Simulation summary

Crystal; Symmetry; System; Theory; Remark; Result
Zr3GeO; Cmcm; -; r²SCAN; -; bulk modulus B 159 GPa
L12 HfAl3; Pm-3m; -; r²SCAN; -; "ω_p 7.3 eV; Fermi-surface rms of the electron group velocity 0.94 ×10⁶ m/s; spin-summed Fermi-level DOS 0.39 per eV per atom; Eliashberg coupling constant λ 0.38; electron–phonon transport coupling constant λ_tr 0.41; λ_tr-weighted median phonon energy 25 meV"
LiCaBrCl2; P21/m; -; r²SCAN+rVV10; -; "mean net atomic charge of Li from Bader analysis 0.90 e; mean net atomic charge of Ca from Bader analysis 1.60 e; mean net atomic charge of Br from Bader analysis -0.82 e; mean net atomic charge of Cl from Bader analysis -0.84 e"
Ta3AuZn2; P4/mmm; -; PET-OMat-S (machine-learned potential); -; atomic volume 16.6 Å3/atom
BaCo2O4; Pmmn; -; r²SCAN+U; -; "slope of E_g versus pressure 6.6 meV/GPa; calculated change in band gap per unit volumetric strain -0.98 eV; calculated volume deformation potential of the minimum direct band gap -1.27 eV; bulk modulus B 149 GPa"
Ca5In2Sb; I4/mcm; -; r²SCAN; -; "In magnetic moment 0.09 Bohr magnetons; Sb magnetic moment 0.03 Bohr magnetons"
Mg3PN; P4/mbm; -; r²SCAN; -; "ΔE_hull 0.0 meV/atom; cohesive energy 3.55 eV/atom; calculated density 2.73 g/cm3"
BiSb3Te6; Cm; Te vacancy, site 2a at 0.77 0 0.59; r²SCAN+rVV10 with HSE06 band edges; further charges may be stable; "(0/2+) defect level above the top of the valence band 0.32 eV; (0/2+) defect level below the bottom of the conduction band 0.20 eV"
TlScS2(0001); P63/mmc; -; r²SCAN; may be polar; surface energy per unit area 0.80 J m⁻²
monoclinic HfO2(10-1) with a Ta3Al2C(110) overlayer; -; -; r²SCAN+rVV10; -; "closest atomic contact across the interface 1.86 Å; interface dipole potential 0.53 eV"
NaO2Br(010); P21/c; 11.3 Å film; PBEsol; -; surface energy per unit area 0.17 J m⁻²
zinc-blende GaSb; -; pair made of a vacancy on the Sb sublattice and Ga-site Zn; HSE06; "the host may rearrange around Zn_Ga–v_Sb(-2); v_Sb(-1) can rearrange into a lower defect; v_Sb can rearrange into a lower defect"; association energy (positive = bound) for Fermi level at the conduction band minimum 0.32 eV